1. strontium germanate in Pm-3m, cubic: r2SCAN unit cell volume (Z = 1) 55.00 Å³
2. Ba2 O5 Rb1 Ta1 in Immm, orthorhombic: PET-OMat-S (machine-learned potential) volume of the conventional unit cell 332.0 Å³, number of formula units Z 2, volume per atom 18.44 Å³